Calculated properties

Task: estimate the DFT-r2SCAN result for monoclinic Zn2CdK2S4 in C2/m.
Answer: unit-cell volume (18 atoms) 416.0 Å³

Q: What does PBE+D3(BJ) give for SnGeSi2O8 in C2?
A: The volume of the conventional unit cell is 335.6 Å³, the number of atoms in the cell is 24 and the volume per atom is 13.98 Å³.

Q: What does DFT-r2SCAN give for cubic SnAu2La in Fm-3m?
A: The unit cell volume (Z = 4) is 377.1 Å³ and the volume per atom is 23.57 Å³.

Q: What does SCAN give for rhombohedral In2Zn2S5 in R3m?
A: The cell volume V (hexagonal axes, Z = 3) is 592.9 Å³.

Q: What does DFT-PBEsol give for orthorhombic SiGe in Ama2?
A: The unit cell volume is 340.8 Å³ and the number of formula units Z is 8.

Task: estimate the r2SCAN+rVV10 result for Cu2BeGeTe4 in I-4.
Answer: cell volume V 404.6 Å³ and number of formula units Z 2

Q: What does DFT-r2SCAN give for tetragonal GaIn3Sr in I4mm?
A: The unit cell volume (10 atoms) is 268.9 Å³ and the volume per atom is 26.89 Å³.

Task: estimate the DFT-r2SCAN result for tetragonal Sn2Cu2Ce in I4/mmm.
Answer: conventional cell volume (Z = 2) 213.4 Å³ and volume per atom 21.34 Å³

Task: estimate the DFT (LDA) result for cubic AlIrHfBa in F-43m.
Answer: unit cell volume 313.9 Å³ and number of formula units Z 4

Task: estimate the DFT-PBEsol result for monoclinic In2B2PAs3 in Cm.
Answer: unit cell volume (Z = 2) 308.8 Å³

Q: What does PET-OMAD-S+D3(BJ) (machine-learned potential) give for pyrite-type SiN2?
A: The unit cell volume is 86.67 Å³, the number of formula units Z is 4 and the volume per atom is 7.223 Å³.

Q: What does DFT-r2SCAN give for LaMnTiPb2 in I-4m2 (remark: not the ground state; doubtful)?
A: The cell volume is 255.7 Å³ and the number of formula units Z is 2.

Task: estimate the PET-OMat-S (machine-learned potential) result for trigonal B2NAs in P3m1.
Answer: volume of the unit cell (4 atoms) 39.63 Å³

Task: estimate the MACE-MPA-0 (machine-learned potential) result for hexagonal Ni6PSn2 in P-62m.
Answer: unit cell volume (Z = 1) 120.2 Å³

Task: estimate the DFT-r2SCAN result for orthorhombic AlInFe4B4 in Cmmm (remark: not the ground state).
Answer: volume of the conventional unit cell (20 atoms) 194.8 Å³

Q: What does TM give for orthorhombic platinum monogermanide?
A: The unit cell volume (8 atoms) is 128.5 Å³.

Q: What does r2SCAN+rVV10 give for triclinic MgAgBr4 in P-1?
A: The volume of the unit cell (6 atoms) is 163.0 Å³.

Task: estimate the r2SCAN+U result for Zn11Fe6Ti6O32 in C2/m.
Answer: volume of the unit cell (110 atoms) 1199 Å³

Q: What does DFT-PBEsol give for monoclinic SnAg2Co3 in C2/m?
A: The unit cell volume (Z = 2) is 172.6 Å³.

Q: What does DFT-r2SCAN give for tetragonal AgNiPt4 in P4/mmm?
A: The unit-cell volume (6 atoms) is 89.08 Å³.

Task: estimate the DFT-PBEsol result for orthorhombic AlCuNb2 in Pmmm.
Answer: unit cell volume 61.80 Å³, number of atoms in the cell 4 and volume per atom 15.45 Å³

Task: estimate the GFN1-xTB (tight binding) result for Si4Ge3C in P-43m.
Answer: volume of the unit cell (8 atoms) 155.9 Å³

Q: What does PET-OMAD-S (machine-learned potential) give for orthorhombic ZnBa2Sb2 in Ibam?
A: The conventional cell volume (Z = 4) is 692.8 Å³ and the volume per atom is 34.64 Å³.

Task: estimate the r2SCAN+U result for Ga3VO6 in Pbca.
Answer: volume of the unit cell (Z = 8) 886.4 Å³

Q: What does WC give for tetragonal AgBaC2 in P4/mmm?
A: The unit cell volume (4 atoms) is 75.84 Å³.

Q: What does PET-MAD-S 1.6 (machine-learned potential) give for cubic Hf2LaNaO6 in Fm-3m?
A: The cell volume is 545.9 Å³ and the number of formula units Z is 4.

Task: estimate the PET-OMAD-S (machine-learned potential) result for trigonal Zn2Au2MgBa in P-3m1.
Answer: unit cell volume 131.2 Å³, number of formula units Z 1 and volume per atom 21.86 Å³

Q: What does r2SCAN+rVV10 give for chalcopyrite zinc tin phosphide in I-42d?
A: The unit cell volume is 357.8 Å³, the number of formula units Z is 4 and the volume per atom is 22.36 Å³.

Task: estimate the r2SCANh result for cubic Sc3LuSe4 in Pm-3m.
Answer: unit-cell volume 166.1 Å³, number of atoms in the cell 8 and volume per atom 20.76 Å³

Task: estimate the PET-OMAD-S (machine-learned potential) result for monoclinic Mo5Nb2 in C2/m.
Answer: cell volume V (14 atoms) 222.4 Å³ and volume per atom 15.89 Å³

Task: estimate the DFT-r2SCAN result for Cu2GeTeSe2 in Imm2.
Answer: unit-cell volume 278.3 Å³ and number of formula units Z 2

Task: estimate the r2SCAN+rVV10 result for orthorhombic Bi4Sn6AlTi21Cs in Amm2.
Answer: unit cell volume (66 atoms) 1395 Å³